According to GFN1-xTB (tight binding), In$_2$Ga$_3$P$_5$ [R3m] has a cell volume (hexagonal axes) of 711.1 Å³ and a number of formula units Z of 3.
According to vdW-DF2, Nb$_3$PtS$_8$ [P$\bar{3}$m1] has a cell volume of 261.1 Å³ and a number of atoms in the cell of 12.
At the DFT-PBEsol level, Zn$_3$Cd$_3$Sn$_5$GeAs$_{12}$ [P1] shows a cell volume of 623.9 Å³ and a number of atoms in the cell of 24.
According to DFT-PBE, MgHf$_3$ReRh$_3$ [R3m] has a cell volume (hexagonal axes) of 407.0 Å³, a number of atoms in the cell of 24 and a volume per atom of 16.96 Å³.